DFT-LDA run on Hf4SnC2As [#187] finished: unit cell volume (Z = 1) = 127.3 Å³, volume per atom = 15.91 Å³
MACE-MPA-0+D3(BJ) (machine-learned potential) run on HfSn3S5Se3 [#6] finished: cell volume V (12 atoms) = 277.8 Å³